At the r2SCAN meta-GGA level, InGeSb2 (R-3m) shows a frequency of the lowest Γ-point optical mode (negative values denote imaginary frequencies) of 82.89 cm^-1.

According to r2SCAN meta-GGA, ZrNb2Ge2 (P4/mbm, No. 127) has an average net Bader charge per Zr atom of 1.21 e, an average net Bader charge per Nb atom of 0.64 e and an average net Bader charge per Ge atom of -1.25 e.

According to r2SCAN meta-GGA, the UNi4Pt (110) surface (F-43m, No. 216) has a molecular H2O adsorption energy (DFT, r2SCAN) of -0.75 eV.

According to r2SCAN meta-GGA, Y2Mn4Al3C3 (C2/c, No. 15) has a carbon 2p band centre (filled states only, Fermi level at zero) of -3.74 eV.

According to r2SCAN meta-GGA, TaV2 on ZnO(000-1) has an interfacial energy γ of -1.87 J/m2.

At the r2SCAN with HSE06 band edges level, Al on Hf's site in BaHf(PO4)2 (C2/m) (remark: further charges may be stable) shows an E_ZPL (electron capture, initial charge 0) of 4.97 eV, an E_rel (e⁻ capture at q = 0) of 1.57 eV, an average phonon energy for electron capture in charge state 0 of 71 meV, a classical electron capture barrier ΔEb (initial charge 0) of 1.85 eV, a peak emission energy Eem for electron capture at charge 0 (if radiative) of 3.40 eV and a PL band width W(300 K) for electron capture by the 0 state of 0.84 eV.

According to r2SCAN meta-GGA, CrPd5Cu4 (P4/mmm, No. 123) has a cell volume per atom of 13.5 Å³ per atom.

At the r2SCAN with HSE06 band edges level, a Ti vacancy in cubic Zn2Ti3O8 shows a zero-phonon line (ZPL) for hole capture at q = -2 of 2.38 eV, an E_rel (h⁺ capture at q = -2) of 1.58 eV, an emission peak energy for radiative hole capture in charge state -2 of 0.80 eV and a full width at half maximum of the emission band at 300 K for hole capture at charge -2 of 0.68 eV.